TPSS run on SnSiAs2 (No. 122) finished: density of states within about 0.2 eV of the Fermi level = 0.088 states/eV per atom
r2SCAN+SOC run on Ti8In2C3N3 (P-3m1), W substituting for Ti (next to 6 C), 3.12% W finished: density of states within about 0.4 eV of the Fermi level = 0.350 states/eV per atom
rVV10 run on CO2-III (Cmce), at 2 GPa finished: calculated band gap = 6.32 eV
DFT-HSE06 run on MoHgF6 (No. 148) finished: calculated band gap = 0.97 eV